When K3ReH6 (Fm-3m) is calculated with r2SCAN meta-GGA, the unit cell volume is 623.6 Å³ and the number of atoms in the cell is 40.
When Fe2Co5Ni (I4/mmm) is calculated with EAM (force field), the volume of the unit cell is 179.7 Å³, the number of formula units Z is 2 and the volume per atom is 11.23 Å³.
When TaNbAs2 (Imm2) is calculated with r2SCAN meta-GGA, the unit cell volume is 139.9 Å³, the number of atoms in the cell is 8 and the volume per atom is 17.48 Å³.
We ran r2SCAN meta-GGA on Sc2ZnSnO6 (R3) and found that its unit cell volume (hexagonal axes, Z = 3) is 347.8 Å³.
We ran PET-OMat-S (machine-learned potential) on CdTiO2Se (P4/mmm) and found that its cell volume V is 80.97 Å³ and its number of atoms in the cell is 5.
When InAlPAs (P3m1) is calculated with r2SCAN meta-GGA, the cell volume V is 96.98 Å³ and the number of atoms in the cell is 4.
When Cu3Ga (Fm-3m) is calculated with r2SCAN+SOC, the volume of the conventional unit cell is 194.5 Å³ and the number of atoms in the cell is 16.
When Ni4Co4Si3Ge (Pm) is calculated with r2SCAN meta-GGA, the unit-cell volume is 128.3 Å³, the number of atoms in the cell is 12 and the volume per atom is 10.69 Å³.